DFT results

compound, space group, measured, functional, remark, result
glassy In0.77Sn0.18Zr0.05Ox, -, -, r2SCAN+rVV10, a learned potential made the glass, density ρ 6.75 g/cc
Cu2BeSiTe4, I-4, -, r2SCAN+rVV10, -, density ρ 5.66 g/cc; energy above the convex hull of competing phases 7 meV atom⁻¹; cohesive energy Ec 3.55 eV/atom
glassy As0.4Se0.35Ge0.25, -, -, r2SCAN+rVV10, a learned potential made the glass, density ρ 4.63 g/cc
AgMg2AlS4, Cmmm, -, r2SCAN+rVV10, -, density ρ 3.74 g/cc; cohesive energy Ec 4.10 eV/atom
La3Bi7, Cmmm, -, r2SCAN+rVV10, -, density ρ 9.93 g/cc
SrZrNi2, P4/mmm, -, r²SCAN, -, density ρ 6.228 g/cc; average nearest-neighbor distance 2.769 Å; cell parameter a 3.331 Å; lattice parameter c 7.118 Å; mean bond length between the Ni site and its 5 nearest neighbours 2.656 Å
La5Sc4Ag4, I4/m, -, r²SCAN, -, density ρ 5.94 g/cc
glassy Si0.32La0.28Al0.24Mg0.16Ox, -, -, a learned potential, -, density ρ 3.905 g/cc; atomic density (N) 72.681 atoms/nm³; mean coordination of the cations 5.081
glassy Sn0.72Si0.19In0.09Ox, -, -, r2SCAN+rVV10, a learned potential made the glass, density ρ 5.843 g/cc; tensile modulus 106.741 GPa; average cation coordination 5.456; average bond length d_avg 2.013 Å; E_form -1.940 eV/atom
Zr2Co2Pb, Cmmm, -, r²SCAN, -, density ρ 9.21 g/cc; energy above the convex hull of competing phases 36 meV atom⁻¹; cohesive energy Ec 4.97 eV/atom; electronic density of states at the Fermi level N(EF) 0.65 per eV per atom
MgFeAg2, Cmcm, -, r²SCAN, -, density ρ 7.50 g/cc; energy above the convex hull of competing phases 68 meV atom⁻¹; cohesive energy Ec 3.08 eV/atom; electronic density of states at the Fermi level N(EF) 0.37 per eV per atom
Ti6CuHgC3Bi, R3m, -, r²SCAN, -, density ρ 7.61 g/cc; energy above the convex hull of competing phases 102 meV atom⁻¹; cohesive energy Ec 5.36 eV/atom; electronic density of states at the Fermi level N(EF) 0.55 per eV per atom
amorphous Sb39As18Te43, -, -, r2SCAN+rVV10, a learned potential made the glass, density ρ 5.803 g/cc; tensile modulus 24.232 GPa; average coordination number Z 2.713; average bond length d_avg 2.815 Å; E_form 0.045 eV/atom
MgReN3, Ama2, -, r²SCAN, -, density ρ 4.33 g/cc; cohesive energy Ec 5.05 eV/atom
GeW9O30, P-1, -, r2SCAN+U, -, density ρ 6.91 g/cc; energy above the convex hull of competing phases 74 meV atom⁻¹
Ag2MoO4, Fd-3m, density = 6.18 g/cm³, r2SCAN+rVV10, -, density ρ 6.32 g/cc; energy above the convex hull of competing phases -17 meV atom⁻¹; cohesive energy Ec 4.72 eV/atom